{"compound": "ScPSe3S", "space_group": "P-1", "system": "N on Se's site, site 2i at 0.12 0.54 0.79", "method": "HSE06", "(-1/+1) defect level above the top of the valence band [eV]": 0.61, "(-1/+1) defect level below the bottom of the conduction band [eV]": 1.39}
{"compound": "CIPS (CuInP2S6)", "method": "r2SCAN and r2SCAN+rVV10", "remark": "signs depend on the cell's orientation", "clamped-ion electro-optic coefficient r33 [pm/V]": 1.50, "clamped-ion electro-optic coefficient r31 [pm/V]": 0.09, "clamped-ion electro-optic coefficient r53 [pm/V]": 0.05, "clamped-ion electro-optic coefficient r51 [pm/V]": 0.35, "clamped-ion electro-optic coefficient r42 [pm/V]": 0.39, "clamped-ion electro-optic coefficient r23 [pm/V]": 0.25}
{"compound": "Na2GeTeO6", "space_group": "P-31c", "method": "r²SCAN", "static k value": 7.7}
{"compound": "V2Si4O11", "space_group": "P-1", "method": "r2SCAN+U", "remark": "without scattering by spins", "a-axis lattice thermal conductivity κ_lat at 300 K (r2SCAN+U, phonon BTE) [W/(m K)]": 3.50, "b-axis κ_L at 300 K from the phonon BTE with r2SCAN+U [W/(m K)]": 2.71, "κ_L along c at 300 K (r2SCAN+U, phonon BTE) [W/(m K)]": 3.20, "lattice thermal conductivity along the most conductive direction at 300 K (BTE, r2SCAN+U) [W/(m K)]": 3.59, "r2SCAN+U BTE mean phonon thermal conductivity at 300 K neglecting phonon-isotope scattering [W/(m K)]": 3.02}
{"compound": "BaAgSF", "space_group": "P4/nmm", "system": "interstitial H, under the most favorable growth conditions for the defect", "method": "r2SCAN with HSE06 band edges", "remark": "further charges may be stable", "E_form at the VBM (q = +1) [eV]": 0.40, "E_form at the VBM (q = -1) [eV]": 3.78}
{"compound": "Cs2KPuCl6", "space_group": "P21/c", "method": "r2SCAN+U", "E_above_hull [meV atom⁻¹]": 0.0, "crystallographic density D_x [g/cm^3]": 3.50}
{"compound": "single-layer WSi2N4/As(0001) interface", "method": "r2SCAN+rVV10", "unrelaxed separation energy per unit area [J/m2]": 0.263, "out-of-plane spacing between the 2D layer and the electrode [Å]": 3.43, "WF of the contact [eV]": 4.59, "change in vacuum level upon adsorption of the 2D material [eV]": -0.222}
{"compound": "Mg3Re on a-SiO2", "method": "r²SCAN", "remark": "a learned potential made the glass", "effective work function (EWF) [eV]": 3.281, "work function of the separated electrode [eV]": 3.399}
{"compound": "CaLaCu3", "space_group": "Cmcm", "method": "r²SCAN", "hyperbolic bandwidth [eV]": 0.00, "⟨ε_2^inter⟩ (800–2500 nm)": 45}
{"compound": "AgSbS16F6", "space_group": "C2/c", "system": "2 GPa", "method": "r2SCAN+D3(BJ)", "longest Sb bond length in the first coordination shell [Å]": 1.900, "ΔV/V_0 [%]": -9.667}
{"compound": "Zr6AuIn", "space_group": "Pm-3", "method": "r²SCAN", "root-mean-square Fermi velocity [×10⁶ m/s]": 0.31, "ω_log [meV]": 15, "Allen–Dynes root-mean-square phonon frequency ω_2 [meV]": 16, "Eliashberg function moment 2∫ω α²F(ω) dω [meV²]": 120, "phonon energy at which the cumulative electron-phonon coupling λ(ω) reaches half its total [meV]": 15, "phonon cutoff energy [meV]": 30}
{"compound": "Sc3InAl2N6", "space_group": "Amm2", "method": "r2SCAN-L", "calculated smallest direct gap [eV]": 1.014}
{"compound": "SrLu5Al5SiO18", "space_group": "P21", "method": "r²SCAN", "bulk elastic modulus [GPa]": 213}
{"compound": "Cr(110) on LaPO4(010) (monazite structure)", "method": "r2SCAN+rVV10 with HSE06 band edges", "Schottky barrier to the conduction band [eV]": 2.93}
{"compound": "rutile (TiO2)", "system": "n-type conduction", "method": "r2SCAN + spin-orbit coupling", "peak thermoelectric power factor per relaxation time at 300 K [×10¹⁰ W/(m K² s)]": 58, "peak thermoelectric power factor per relaxation time at 600 K [×10¹⁰ W/(m K² s)]": 120, "peak thermoelectric power factor per relaxation time at 900 K [×10¹⁰ W/(m K² s)]": 150}
{"compound": "TaNbGe", "space_group": "Fmmm", "method": "r²SCAN", "modulus of the niobium nuclear quadrupole coupling e²Qq/h [MHz]": 32.1, "highest Nb NQR frequency [MHz]": 5.01, "V_zz(Ge) [×10²¹ V/m²]": 12.7, "germanium electric field gradient (EFG) asymmetry parameter": 0.00, "modulus of the germanium nuclear quadrupole coupling e²Qq/h [MHz]": 60.4, "highest Ge NQR frequency [MHz]": 10.1}
{"compound": "Ba2GaSbO6", "space_group": "Fm-3m", "method": "r²SCAN", "stiffness matrix element C11 [GPa]": 232, "stiffness matrix element C12 [GPa]": 122, "stiffness matrix element C44 [GPa]": 125}
{"compound": "SrCa2Rh6P6", "space_group": "Immm", "method": "r²SCAN", "unscreened Drude plasma energy [eV]": 2.56, "lowest principal unscreened plasma frequency [eV]": 2.20, "lowest plasmon energy [eV]": 18.05, "solar energy absorption of an opaque layer [%]": 47, "visible light transmittance of a 10 nm film [%]": 36, "hyperbolic bandwidth [eV]": 0.00}
{"compound": "ZrNb2Al5", "space_group": "I4/mmm", "method": "r²SCAN", "reflectance at a wavelength of 450 nm [%]": 53, "reflectance at a wavelength of 550 nm [%]": 51, "reflectance at a wavelength of 633 nm [%]": 54, "reflectance at a wavelength of 650 nm [%]": 54}
{"compound": "Ba2MgSeO6", "space_group": "Fm-3m", "method": "GAM", "calculated E_g [eV]": 0.60}
{"compound": "AgInSeS", "space_group": "Cc", "system": "F on S's site", "method": "r2SCAN+rVV10 with HSE06 band edges", "remark": "further charges may be stable", "(-1/+1) defect level above the top of the valence band [eV]": 1.17, "(-1/+1) defect level below the bottom of the conduction band [eV]": 0.05}
{"compound": "Pt(NH3)4Cl2", "space_group": "I4/mmm", "method": "r2SCAN+rVV10", "hole effective mass along the c axis [m_e]": 1.6}
{"compound": "ordered ZnTe0.8Se0.2", "space_group": "P3m1", "system": "at 300 kelvin", "method": "r2SCAN+rVV10", "100 × F_cubic/F_harmonic at classical thermal displacements": 22, "four-phonon percentage of the total scattering rate of heat-carrying phonons": 16, "percentage of lattice thermal conductivity from wave-like tunnelling": 2}
{"compound": "Ca2Ir4GeP3", "space_group": "P-4m2", "method": "r²SCAN", "resistivity–mean free path product along the worst axis [×10⁻¹⁶ Ω m²]": 87.1}